Li2AgAl in F-43m, no. 216 by DFT-PBEsol -> cell volume 243.8 Å³, number of atoms in the cell 16
H6VO3F3 in R3m, no. 160 by PET-OMat-S+D3(BJ) (machine-learned potential) -> cell volume (hexagonal axes) 370.6 Å³, number of formula units Z 3
BaMn(CO3)2 in R-3, no. 148 by r2SCAN+U -> cell volume (hexagonal axes, Z = 3) 389.4 Å³
Sc6AlFeO2 in Fm-3m, no. 225 by DFT-PBEsol -> cell volume 645.6 Å³, number of atoms in the cell 40, volume per atom 16.14 Å³
Cu2Al2SeS3 in C2, no. 5 by HISS -> cell volume 308.4 Å³, number of formula units Z 2, volume per atom 19.28 Å³
LiGa2Al3O8 in P4332 by DFT-r2SCAN -> cell volume (Z = 4) 514.6 Å³, volume per atom 9.190 Å³
RbAuS3 in C2/c, no. 15 by r2SCAN+rVV10 -> cell volume 536.0 Å³, number of atoms in the cell 20, volume per atom 26.80 Å³
Bi4Ti3O12 in Pc by r2SCAN+U -> cell volume (38 atoms) 491.0 Å³
CuBr2 in P21/c, no. 14 by r2SCAN+rVV10 -> cell volume (6 atoms) 144.7 Å³
Zr2Pb in I4/mcm, no. 140 by DFT-r2SCAN -> cell volume 285.8 Å³, number of atoms in the cell 12
EuNi4Sb2 in P42/mnm, no. 136 by DFT-PBEsol -> cell volume 226.0 Å³, number of atoms in the cell 14, volume per atom 16.14 Å³
Rb2CdCl2Br2 in I4/mmm, no. 139 by PET-OMAD-S (machine-learned potential) -> cell volume (Z = 2) 455.8 Å³
HfRh3Ge2 in P63/mmc, no. 194 by DFT-r2SCAN -> cell volume 181.7 Å³, number of formula units Z 2
fluorite-type BaCl2 by DFT-PBE -> cell volume 401.4 Å³, number of formula units Z 4, volume per atom 33.45 Å³
HfTi3S2O6 in C2/m, no. 12 by WC -> cell volume 303.2 Å³, number of formula units Z 2
VRuBi in F-43m, no. 216 by DFT-PBEsol -> cell volume 227.0 Å³, number of atoms in the cell 12
Zr2Ge in P4/nmm, no. 129 by DFT-r2SCAN -> cell volume 121.0 Å³, number of formula units Z 2
LuNi4Au in F-43m, no. 216 by DFT-r2SCAN -> cell volume 322.1 Å³, number of atoms in the cell 24
ZrVN2 in R-3m, no. 166 by DFT-PBEsol -> cell volume (hexagonal axes) 121.4 Å³, number of atoms in the cell 12, volume per atom 10.12 Å³
MoTeO6 in C2/c, no. 15 by r2SCAN+U -> cell volume 772.5 Å³, number of formula units Z 8
Ni4TeSSe6 in Cm, no. 8 by rev-vdW-DF2 -> cell volume 437.9 Å³, number of formula units Z 2
Hg5S2SeTe2 in I4mm, no. 107 by optB88-vdW -> cell volume 519.2 Å³, number of formula units Z 2, volume per atom 25.96 Å³
Li6MgTe4 in Fd-3m by r2SCAN+rVV10 -> cell volume 2204 Å³, number of atoms in the cell 88
GaAl5As5P in Pmm2, no. 25 by DFT (LDA) -> cell volume (12 atoms) 262.8 Å³, volume per atom 21.90 Å³